Simulation summary

## AsK4Na2P (space group #187)
r2SCANh results
calculated band gap: 1.10 eV

## Sc3As2S (space group Immm)
HSE06 results
remark: without LO-TO splitting
top optical phonon: 281 cm-1

## Y2Zr2O7 (space group C2/m)
r2SCAN results
electron Frohlich coupling: 1.92
electron polaron binding: 143 meV
electron polaron mass: 0.74 m_e
mean longitudinal polar phonon: 72 meV

## In6S2SeTe3 (space group #1)
SevenNet-l3i5+D3(BJ) (machine-learned potential) results
bulk modulus: 22 GPa

## half-Heusler NbCoSb (space group F-43m), (111) surface, ending in Nb over Co
r2SCAN results
work function: 4.15 eV

## ordered Mg0.25Zn0.75Se (space group #215), p-type conduction
r2SCAN + spin-orbit coupling results
Seebeck coefficient at 300 K (doping 1e+18 per cm³): 524 μV/K
Seebeck coefficient at 300 K (doping 1e+19 per cm³): 328 μV/K
Seebeck coefficient at 300 K (doping 1e+20 per cm³): 151 μV/K
Seebeck coefficient at 300 K (doping 1e+21 per cm³): 51 μV/K

## KLiTiF5 (space group P4/nmm), ion: Li, by: vacancy, directions: 1
a learned potential (on structures that it relaxed and DFT didn't) results
migration barrier for Li by vacancies along the easiest path, by a learned potential: 0.66 eV

## La2N3Ti (space group #15)
r2SCAN results
shear modulus: 59 GPa
Young's modulus: 154 GPa

## Te5Y6Zn (space group #12)
r2SCAN+rVV10 results
plasma frequency: 3.20 eV
rms Fermi velocity: 5.57 ×10⁵ m/s
resistivity times mean free path: 27.2 ×10⁻¹⁶ Ω m²
lowest plasma frequency: 3.05 eV
highest plasma frequency: 3.35 eV
resistivity times mean free path along best axis: 24.6 ×10⁻¹⁶ Ω m²

## Al6Ga4TaZr (space group #121)
r2SCAN results
energy of formation: -0.19 eV/atom

## C11H13ClN2O2 (space group #4)
r2SCAN+rVV10 results
distance to the next valence band: 0.00 eV

## MgPtAs (space group F-43m)
PET-OMat-S (machine-learned potential) results
lowest optical phonon at the zone centre (negative if imaginary): 96.59 cm⁻¹